monoclinic intermetallic Sr2Ca3Pd2 (No. 12) by r2SCAN meta-GGA -> Im ε_inter at ħω = 0.5 eV 77, Im ε_inter at ħω = 0.75 eV 46, Im ε_inter at ħω = 1 eV 35, Im ε_inter at ħω = 1.25 eV 24, Im ε_inter at ħω = 1.5 eV 16, Im ε_inter at ħω = 2 eV 7.3
NaNbO3 (R3c), neutral F interstitial, 40-atom cell by DFT (PBEsol) -> total magnetization of the cell 1 μB, largest single-site spin moment (m_max) 0.448 μB
Ti3IrCo2 (P-3m1), +2% uniaxial strain along [1-100] by DFT (PBEsol) -> volume per atom 13.5 Å3/atom
monoclinic CsP2S7Sc (No. 5) by r²SCAN+rVV10 -> Cs 5p PDOS per atom integrated over occupied states 6.0, occupied Cs 5p band centre relative to the VBM -7.13 eV, Sc 3d PDOS per atom integrated over occupied states 1.6, P 3p PDOS per atom integrated over occupied states 2.8, S 3p PDOS per atom integrated over occupied states 4.6, occupied S 3p band centre relative to the VBM -2.12 eV